When Ga on P's site in Sr3Ga2P4 (C2/c) (site 8f at 0.12 0.32 0.02) is calculated with r2SCAN with HSE06 band edges, the transition level above valence band (-1/-2) is 1.44 eV and the transition level below conduction band (-1/-2) is 0.33 eV. When VSi2 (Fm-3m) is calculated with RPA@r2SCAN, the energy of formation is 0.35 eV/atom. When VSi2 (hexagonal, P6222) is measured, the formation enthalpy is -125.6 kJ/mol, or -0.4339 eV/atom. When AgBiBr₆Pb (P-31c) is calculated with r2SCAN+rVV10, the band centre from the valence band top (filled shells, Bi 6s) is -10.06 eV, the electrons per atom (filled shells, Bi 6p) is 2.0, the electrons per atom (filled shells, Br 4p) is 5.4 and the band centre from the valence band top (filled shells, Br 4p) is -2.22 eV. We ran r2SCAN on GaNbRh (P6₃/mmc) and found that its permittivity at 633 nm (ε1) is -2.1 and its permittivity at 633 nm (ε2) is 25. When O₆ScTeY (P-31c) is calculated with r2SCAN, the electron mass (in the ab plane) is 1.6 m_e and the electron mass (along c) is 1.3 m_e. When Heusler Pd₂SnTi (Fm-3m) is calculated with r2SCAN, corrected for spin-orbit coupling, the energy of formation is -0.60 eV/atom. We ran r2SCAN with HSE06 band edges on a substitutional F impurity at the O site (F_O) in Ba₃Nb₂O₁₈P₄ (P-1) (2i site at (0.23, 0.57, 0.6)) and found that its unpaired electrons (charge +1) is 0.00 and its unpaired electrons (charge 0) is 1. When Cs3K2AgSb2 (R-3m) (-1.2% biaxial strain in the (10-10) plane) is calculated with r2SCAN, the energy relative to the unstrained cell is 1.525 meV/atom and the mean in-plane stress, positive in tension is -0.451 GPa. We ran OFR2 on C15b CaMgNi₄ and found that its volume is 13.7 Å³/atom. When Co₈PtRh₂ (C2/m) is calculated with r2SCAN, the energy of formation is -0.01 eV/atom. When Ba₂ZnO₃(010) covered by Au(111) is calculated with r2SCAN+rVV10 (remark: this method failed a lab check: work of separation), the work of separation is 0.660 J/m². When holes in the valence band of Ca₃O₆W (R-3) is calculated with HSE06+SOC (remark: The holes are so heavy that they may hop rather than move in bands, which the calculation assumes), the highest power factor over relaxation time (300 K) is 16 ×10¹⁰ W/(m K² s), the highest power factor over relaxation time (600 K) is 21 ×10¹⁰ W/(m K² s) and the highest power factor over relaxation time (900 K) is 21 ×10¹⁰ W/(m K² s).